First-principles data

According to r²SCAN+rVV10, Pmn21 Cu2CdSiSe4(010) on Pnma YF3(101) has a work of separation W_sep of 0.45 J/m^2, a d_min (film–substrate) of 2.20 Å and an interface dipole potential of -0.04 eV. At the r²SCAN+rVV10 level, Pd (001) bonded to corundum-structured Al2O3 (01−12) (remark: this method failed a lab check: a work of adhesion's change between two substrates) shows a work of separation W_sep of 1.49 J/m^2, a W_adh (upper limit 2 × metal surface energy) of 1.49 J/m^2 and an equilibrium wetting angle θeq of 107 °. As measured, Pd on Al2O3 has a work of adhesion of 0.735 J/m² (liquid metal, at metal's melting point). At the r²SCAN+rVV10 level, a rock-salt KI (100)/rhombohedral IrF3 (10-11) junction shows a work of separation W_sep of 0.763 J/m^2, a d_min (film–substrate) of 2.41 Å and an interface dipole potential of -3.56 eV. At the r²SCAN+rVV10 level, a SiO2 (001) (P41212)/tetragonal Zr3GeO8 (001) junction shows a work of separation W_sep of 2.83 J/m^2, a d_min (film–substrate) of 1.65 Å and an interface dipole potential of 1.06 eV. According to r²SCAN+rVV10, Im-3m Cs(111) on R-3c Fe2O3(0001) (remark: this method failed a lab check: work of separation) has a work of separation W_sep of 1.68 J/m^2. At the r²SCAN+rVV10 level, Re (0001) bonded to GaPO4 (01−12) (remark: this method failed a lab check: a work of adhesion's change between two substrates) shows a work of separation W_sep of 1.54 J/m^2, a W_adh (upper limit 2 × metal surface energy) of 1.54 J/m^2 and an equilibrium wetting angle θeq of 121 °. At the r²SCAN+rVV10 level, a monoclinic Zn2V2O7 (021)/trigonal HfS2 (0001) junction shows a work of separation W_sep of 0.196 J/m^2, a d_min (film–substrate) of 2.84 Å and an interface dipole potential of 0.117 eV. At the r²SCAN+rVV10 level, a cubic BAs (110)/rhombohedral SrZrN2 (10-14) junction shows a work of separation W_sep of 0.58 J/m^2, a d_min (film–substrate) of 3.06 Å and an interface dipole potential of 1.41 eV. At the r²SCAN+rVV10 level, Fm-3m HgF2(100) on I41/amd BaCu2O2(001) shows a work of separation W_sep of 1.75 J/m^2 and a d_min (film–substrate) of 1.92 Å. At the r²SCAN+rVV10 level, a tetragonal AlInAs2 (112) [zincblende (110)]/orthorhombic LaYO3 (100) junction shows a work of separation W_sep of 1.65 J/m^2, a d_min (film–substrate) of 1.76 Å and an interface dipole potential of 1.36 eV. At the r²SCAN+rVV10 level, CuZn (110) bonded to NbSi2 (0001) shows a work of separation W_sep of 3.29 J/m^2, a W_adh (upper limit 2 × metal surface energy) of 3.23 J/m^2, an equilibrium wetting angle θeq of 0 ° and an equilibrium interface separation deq of 2.08 Å. At the r²SCAN+rVV10 level, a hexagonal Zr5Si3 (0001)/hexagonal Nb2GaC (0001) junction shows a work of separation W_sep of 4.26 J/m^2, a d_min (film–substrate) of 2.68 Å and a work function of Zr5Si3 minus that of Nb2GaC of -0.68 eV.